Calculations on tetragonal Ga2RuCoLa [I-4m2] with r2SCAN yield a bare conduction-electron plasma energy Ep of 2.17 eV, an unscreened plasma energy (minimum over polarisation directions) of 2.02 eV, an energy of the lowest plasmon mode of 13.76 eV, a LSPR quality factor −ε′/ε″ (λ = 633 nm) of 0.15, a total solar absorptance of an opaque surface of 44 % and a visible light transmission (VLT) through a 10 nm film of 29 %.